Calculated properties

With r2SCAN, we obtain for Zn2Si2As3P (C2) a maximum longitudinal piezoelectric stress coefficient of 0.12 C m⁻², a largest longitudinal piezoelectric modulus d of 0.9 pC/N, a maximum shear piezoelectric coefficient d of 2.2 pC/N, a magnitude of d_h of 0.4 pC/N, a maximum g_33 over all directions of 8.2 mV m/N and a maximum thickness-mode electromechanical coupling coefficient k_t² of 0.1 %.